{"compound": "ScPt2Si", "space_group": "Cmcm", "system": "(112) surface", "method": "DFT-r2SCAN", "γ_surf [J/m²]": 1.66}
{"compound": "Ba2PtAuSb2", "space_group": "P-6m2", "method": "isotropic Eliashberg theory in PBEsol", "isotropic Migdal–Eliashberg critical temperature [K]": 0.1}
{"compound": "GeSiC2", "space_group": "P-6m2", "system": "+1.5% shear strain between [11-20] and [0001]", "method": "PBE+D3(BJ)", "compression modulus [GPa]": 87}
{"compound": "titanium chromium arsenide (TiCrAs2)", "space_group": "#164", "method": "DFT-r2SCAN", "density [g/cm³]": 6.08, "formation energy with respect to competing phases [meV per atom]": -2, "cohesive energy of the solid [eV per atom]": 4.21, "DOS at the Fermi level [per eV per atom]": 0.36}
{"compound": "Ti4Cd3S8Cl6", "space_group": "#147", "method": "r2SCAN+D4", "calculated Kane energy parameter of the lowest vertical band-to-band transition [eV]": 0.00}
{"compound": "pyrite-type PdSb2", "experiment": "a = 6.459 Å (pyrite), density 8.625 g/cm³ (pyrite, 298 K)", "method": "DFT-PBEsol", "lattice parameter along the a axis [Å]": 6.461, "density [g/cm³]": 8.616, "mean NN distance [Å]": 2.674, "minimum first-shell distance around Pd [Å]": 2.674, "longest Pd bond length in the first coordination shell [Å]": 2.674}
{"compound": "rubidium copper indium bromide (Rb2CuInBr6)", "space_group": "#146", "method": "r2SCAN+rVV10", "density [g/cm³]": 4.39, "formation energy with respect to competing phases [meV per atom]": 33, "cohesive energy of the solid [eV per atom]": 3.01}
{"compound": "Rb6OBr2", "space_group": "#225", "method": "r2SCAN+rVV10", "calculated minimum vertical gap between the valence and conduction bands [eV]": 0.42}
{"compound": "magnesium zinc oxide (MgZn2O3)", "space_group": "#139", "system": "-0.75% uniaxial strain along [001]", "method": "MS2", "remark": "doubtful", "m_h* (harmonic average over directions) [m0]": 0.829}
{"compound": "zirconium nickel silicide (ZrNi2Si2)", "space_group": "#139", "method": "LDA (VWN)", "N(E) within ~0.2 eV of E_F [states/eV per atom]": 0.583}
{"compound": "A-site-ordered perovskite Al4Mn3YO12", "method": "DFT-r2SCAN", "density [g/cm³]": 5.00, "formation energy with respect to competing phases [meV per atom]": 5, "cohesive energy of the solid [eV per atom]": 6.05}
{"compound": "chromium fluoride (CrF3)", "space_group": "#70", "method": "a study of an altermagnet's splitting in HSE06 (with r2SCAN+U's k-mesh correction)", "remark": "from a coarse k-mesh", "average altermagnetic splitting ⟨ΔE⟩ from HSE06 [eV]": 0.037}